Task: estimate the r²SCAN result for stetindite (CeO4Si).
Answer: constant-volume heat capacity at 50 K 13.2 J/(mol K), constant-volume heat capacity at 100 K 43.2 J/(mol K), constant-volume heat capacity at 200 K 83.4 J/(mol K), constant-volume heat capacity at 298 K 105.6 J/(mol K), constant-volume heat capacity at 600 K 133.8 J/(mol K) and constant-volume heat capacity at 1000 K 143.4 J/(mol K)

Q: What does PBEsol+DMFT give for orthorhombic Ba2O4V in Fmmm?
A: The electronic specific heat coefficient is 33.453 mJ/(mol K²).

Task: estimate the r²SCAN result for hexagonal BaCu2Si in P63/mmc.
Answer: formation energy relative to the convex hull 0.0 meV/atom, energy of cohesion 3.92 eV atom⁻¹, DOS at EF 0.38 per eV per atom, γ_bare 3.60 mJ/(mol K²) and theoretical density 5.72 g/cm3

Task: estimate the PET-OMAD-S (machine-learned potential) result for orthorhombic AlC4Hf2Ta in Pmmm.
Answer: lowest zone-centre optic mode frequency (negative when imaginary) 94.11 cm^-1, average linear CTE at 300 K 7.253 10⁻⁶/K, Grüneisen γ(300 K) 1.912, Cp(300 K) 151.84 J/(mol K) and standard entropy at 298.15 K 156.72 J/(mol K)